First-principles data

With r2SCAN+SOC, we obtain for holes in Al₂SrGe₂ [P3̄m1, #164] (remark: The undoped crystal's own electrons and holes change the coefficient by 10 μV/K or more up to 10²⁰ per cm³ at 300 K, up to 10²⁰ at 600 K and up to 10²⁰ at 900 K, and the second set's often at heavier doping and lower temperature too. Those values, of which some even have their sign reversed, hang on the overlap, and on giving electrons and holes the same relaxation time. r2SCAN can close a real gap. HSE06 gives these bands no gap) a Seebeck coefficient at 300 K (doping 1e+18 per cm³) of -54 μV/K, a Seebeck coefficient at 300 K (doping 1e+19 per cm³) of -51 μV/K, a Seebeck coefficient at 300 K (doping 1e+20 per cm³) of -1 μV/K and a Seebeck coefficient at 300 K (doping 1e+21 per cm³) of 30 μV/K.
Calculations on holes in Ge₇Si₂₅ [P1, #1] with HSE06+SOC yield a Seebeck coefficient at 300 K (doping 1e+18 per cm³) of 452 μV/K, a Seebeck coefficient at 300 K (doping 1e+19 per cm³) of 263 μV/K, a Seebeck coefficient at 300 K (doping 1e+20 per cm³) of 104 μV/K and a Seebeck coefficient at 300 K (doping 1e+21 per cm³) of 34 μV/K.
With HSE06+SOC, we obtain for holes in HfRu₂Si [Fm3̄m, #225] a Seebeck coefficient at 300 K (doping 1e+18 per cm³) of 338 μV/K, a Seebeck coefficient at 300 K (doping 1e+19 per cm³) of 162 μV/K and a Seebeck coefficient at 300 K (doping 1e+20 per cm³) of 57 μV/K.
Calculations on n-type carriers in Ga₄YLi [P6̄m2, #187] with HSE06+SOC yield a Seebeck coefficient at 300 K (doping 1e+18 per cm³) of -14 μV/K, a Seebeck coefficient at 300 K (doping 1e+19 per cm³) of -14 μV/K, a Seebeck coefficient at 300 K (doping 1e+20 per cm³) of -15 μV/K and a Seebeck coefficient at 300 K (doping 1e+21 per cm³) of -27 μV/K.
With HSE06+SOC, we obtain for holes in alpha-Li₃N a Seebeck coefficient at 300 K (doping 1e+18 per cm³) of 618 μV/K, a Seebeck coefficient at 300 K (doping 1e+19 per cm³) of 421 μV/K, a Seebeck coefficient at 300 K (doping 1e+20 per cm³) of 230 μV/K and a Seebeck coefficient at 300 K (doping 1e+21 per cm³) of 82 μV/K.
With HSE06+SOC, we obtain for holes in Al₂InN₃ [Cc, #9] a Seebeck coefficient at 300 K (doping 1e+18 per cm³) of 654 μV/K, a Seebeck coefficient at 300 K (doping 1e+19 per cm³) of 456 μV/K, a Seebeck coefficient at 300 K (doping 1e+20 per cm³) of 263 μV/K and a Seebeck coefficient at 300 K (doping 1e+21 per cm³) of 97 μV/K.
With hybrid DFT (HSE06), we obtain for holes in double perovskite HoBa₂SbO₆ a Seebeck coefficient at 300 K (doping 1e+18 per cm³) of 744 μV/K, a Seebeck coefficient at 300 K (doping 1e+19 per cm³) of 545 μV/K, a Seebeck coefficient at 300 K (doping 1e+20 per cm³) of 348 μV/K and a Seebeck coefficient at 300 K (doping 1e+21 per cm³) of 161 μV/K.
Calculations on holes in LaB3O6 [C2/c] with r2SCAN+SOC yield a Seebeck coefficient at 300 K (doping 1e+18 per cm³) of 725 μV/K, a Seebeck coefficient at 300 K (doping 1e+19 per cm³) of 527 μV/K, a Seebeck coefficient at 300 K (doping 1e+20 per cm³) of 330 μV/K and a Seebeck coefficient at 300 K (doping 1e+21 per cm³) of 142 μV/K.
Calculations on n-type carriers in CuYCaSe₂S [Cmcm, #63] with r2SCAN+SOC yield a Seebeck coefficient at 300 K (doping 1e+18 per cm³) of -456 μV/K, a Seebeck coefficient at 300 K (doping 1e+19 per cm³) of -262 μV/K, a Seebeck coefficient at 300 K (doping 1e+20 per cm³) of -98 μV/K and a Seebeck coefficient at 300 K (doping 1e+21 per cm³) of -24 μV/K.
With HSE06+SOC, we obtain for holes in Na2LiAlH6 [Fm-3m] a Seebeck coefficient at 300 K (doping 1e+18 per cm³) of 553 μV/K, a Seebeck coefficient at 300 K (doping 1e+19 per cm³) of 356 μV/K, a Seebeck coefficient at 300 K (doping 1e+20 per cm³) of 171 μV/K and a Seebeck coefficient at 300 K (doping 1e+21 per cm³) of 50 μV/K.
Calculations on n-type carriers in BiB₄O₉H₃ [P1̄, #2] with HSE06+SOC (remark: The electrons are so heavy that they may hop rather than move in bands, which the calculation assumes) yield a Seebeck coefficient at 300 K (doping 1e+18 per cm³) of -672 μV/K, a Seebeck coefficient at 300 K (doping 1e+19 per cm³) of -474 μV/K, a Seebeck coefficient at 300 K (doping 1e+20 per cm³) of -278 μV/K and a Seebeck coefficient at 300 K (doping 1e+21 per cm³) of -97 μV/K.
With HSE06+SOC, we obtain for electrons in Nb2Co2InSb [I-42d] a Seebeck coefficient at 300 K (doping 1e+18 per cm³) of -556 μV/K, a Seebeck coefficient at 300 K (doping 1e+19 per cm³) of -362 μV/K, a Seebeck coefficient at 300 K (doping 1e+20 per cm³) of -191 μV/K and a Seebeck coefficient at 300 K (doping 1e+21 per cm³) of -59 μV/K.
Calculations on n-type carriers in K₂B₆H₆ [Fm3̄m, #225] with HSE06+SOC yield a Seebeck coefficient at 300 K (doping 1e+18 per cm³) of -602 μV/K, a Seebeck coefficient at 300 K (doping 1e+19 per cm³) of -404 μV/K, a Seebeck coefficient at 300 K (doping 1e+20 per cm³) of -216 μV/K and a Seebeck coefficient at 300 K (doping 1e+21 per cm³) of -93 μV/K.
With HSE06+SOC, we obtain for holes in RuAsP [Pmn2₁, #31] a Seebeck coefficient at 300 K (doping 1e+18 per cm³) of 456 μV/K, a Seebeck coefficient at 300 K (doping 1e+19 per cm³) of 268 μV/K, a Seebeck coefficient at 300 K (doping 1e+20 per cm³) of 128 μV/K and a Seebeck coefficient at 300 K (doping 1e+21 per cm³) of 58 μV/K.
With HSE06+SOC, we obtain for holes in Bi₂Ge₂Se₅ [P3̄m1, #164] a Seebeck coefficient at 300 K (doping 1e+18 per cm³) of 457 μV/K, a Seebeck coefficient at 300 K (doping 1e+19 per cm³) of 282 μV/K, a Seebeck coefficient at 300 K (doping 1e+20 per cm³) of 140 μV/K and a Seebeck coefficient at 300 K (doping 1e+21 per cm³) of 63 μV/K.
With HSE06+SOC, we obtain for n-type carriers in In₆TeO₁₂ [R3̄, #148] a Seebeck coefficient at 300 K (doping 1e+18 per cm³) of -304 μV/K, a Seebeck coefficient at 300 K (doping 1e+19 per cm³) of -128 μV/K and a Seebeck coefficient at 300 K (doping 1e+20 per cm³) of -33 μV/K.